## monoclinic Cr5NaSe8 in C2/m, no. 12, neutral native selenium interstitial (Se_i), 28-atom cell, μ_i = μ_i(pure element)
BLYP results
remark: doubtful: it includes the strain energy of another functional's geometry
formation energy E_f: 1.84 eV